Calculated properties

* Sr2NpPuN4 (No. 10): HSE theoretical band-gap energy 0.8 eV
* potassium dichloroargentate (No. 14): r2SCAN+rVV10 energy above hull (E_hull) 16 meV/atom, E_coh 3.14 eV atom⁻¹, theoretical density 3.54 g/cm3
* YNiRu2Ga4 (No. 166), 99Ru Mössbauer spectrum: r²SCAN Ru IS vs. Ru metal -0.44 mm/s, quadrupole coupling eQV_zz at the Ru site 0.03 mm/s, EFG V_zz (Ru) 0.37 ×10²¹ V/m², η of the EFG at Ru 0.00
* Rb3LaDy2Te6 (C2/m): r2SCAN+rVV10 per-atom electron population of the occupied Te(5s) states 1.7, VBM-referenced center of mass of the occupied Te 5s partial DOS -9.88 eV, per-atom electron population of the occupied Te(5p) states 4.8, VBM-referenced center of mass of the occupied Te 5p partial DOS -1.51 eV
* α-NaVO3 (C2/c): r2SCAN+rVV10 net magnetic moment μ 0.0 μ_B/atom
* YMg4Rh5 (No. 123): r²SCAN DOS(E_F) 0.43 per eV per atom
* CsK2ScP2O8 (No. 164), uniaxial [11-20] strain of +1.2%: HSEsol theoretical minimum direct band gap 6.300 eV, elastic strain energy 0.877 meV/atom, uniaxial stress (+ tensile, − compressive) 1.630 GPa
* La2IrCu3 (No. 69): r²SCAN per-atom electron population of the occupied La(5d) states 2.2, centroid of the occupied La 5d PDOS (E_F = 0) -2.61 eV, per-atom electron population of the occupied La(4f) states 0.2, centroid of the occupied La 4f PDOS (E_F = 0) -2.10 eV, per-atom electron population of the occupied Ir(5d) states 8.2, centroid of the occupied Ir 5d PDOS (E_F = 0) -2.39 eV
* K2NiF4-type strontium orthostannate (No. 139), holes: r2SCAN + spin-orbit coupling Seebeck coefficient α for a doping density of 1e+18/cm³ at 300 K 642 μV/K, Seebeck coefficient α for a doping density of 1e+19/cm³ at 300 K 444 μV/K, Seebeck coefficient α for a doping density of 1e+20/cm³ at 300 K 252 μV/K, Seebeck coefficient α for a doping density of 1e+21/cm³ at 300 K 87 μV/K
* ZnGa2SnN4 (No. 82): PET-OMAD-S+D3(BJ) (machine-learned potential) G_VRH 81.03 GPa, Hill-averaged Young's modulus 209.5 GPa, elastic modulus C11 234.2 GPa, elastic modulus C12 139.3 GPa, elastic modulus C13 136.0 GPa, elastic modulus C33 227.4 GPa
* Ti2Mo2C3 (C2/m), +2.25% biaxial strain in the (001) plane: HSE volume per atom 11 A^3/atom
* monolayer WS2/Ir(110) interface: r2SCAN+rVV10 unrelaxed work of adhesion 1.72 J/m^2, interlayer spacing at the contact 2.18 Å, work function Φ of the contact 4.89 eV
* layered perovskite La2Ag2Ti3O10, holes: r2SCAN + spin-orbit coupling Seebeck coefficient α for a doping density of 1e+18/cm³ at 300 K 818 μV/K, Seebeck coefficient α for a doping density of 1e+19/cm³ at 300 K 619 μV/K, Seebeck coefficient α for a doping density of 1e+20/cm³ at 300 K 421 μV/K, Seebeck coefficient α for a doping density of 1e+21/cm³ at 300 K 224 μV/K
* Cs2ZnPdF6 (Fm-3m): r²SCAN formation energy -2.4 eV atom⁻¹
* Ba2Fe2SiO7 (No. 4), elements: metals: r2SCAN+U lowest formation energy of an A_B + B_A antisite defect pair 0.14 eV
* RbPrIn2Br6 (No. 146): HSE (remark: 4f levels left out) theoretical direct gap E_g^dir 4.03 eV
* Ag3Sn5Bi2 (No. 217): r2SCAN+rVV10 theoretical density 8.58 g/cm3, E_hull (compound itself excluded from the hull) 201 meV/atom, E_coh 2.99 eV atom⁻¹, DOS at the Fermi level 0.40 per eV per atom
* Sr2Co(OH)6 (P21/c): r2SCAN+U theoretical band-gap energy 3.7 eV
* ZnSb(010) [Pbca]/Ba4Ta2O9(10-10) [P63/m] interface: r2SCAN+rVV10 ideal work of separation 0.41 J/m^2, shortest nearest-neighbour distance across the interface 1.88 Å, interfacial dipole shift 1.66 eV
* WMnP (Pnma): r2SCAN + spin-orbit coupling magnetocrystalline anisotropy constant 3.75 MJ/m³, magnetic anisotropy energy (MAE) 0.88 meV per magnetic atom
* Na3Ag3CoCl8 (No. 166): r2SCAN+U average spin moment per Co atom including induced moments 3 μ_B
* AcGe3 (No. 139), (100) facet: r²SCAN surface energy γ 0.6 J/m^2
* CsGdZnSe3 (Cmcm): r2SCAN+rVV10 energy above hull (E_hull) 0.0 meV/atom, E_coh 4.12 eV atom⁻¹, theoretical density 5.46 g/cm3; vs experiment: density = 5.439 g/cm³ (orthorhombic, 153 K, X-ray density from lattice parameters)
* Ga2Se5 (I4/m): r2SCAN + spin-orbit coupling undoped Seebeck coefficient at 900 K -320 μV/K